Calculated properties

Cs<sub>2</sub>SiF<sub>6</sub> (Fm-3m, cubic); r²SCAN; mean Bader basin volume (Cs): 35.0 Å³; mean Bader basin volume (Si): 2.3 Å³; mean Bader basin volume (F): 15.1 Å³
LuAgSi (P-62m, hexagonal); r²SCAN; mean Bader basin volume (Lu): 14.9 Å³; mean Bader basin volume (Ag): 20.0 Å³; mean Bader basin volume (Si): 21.7 Å³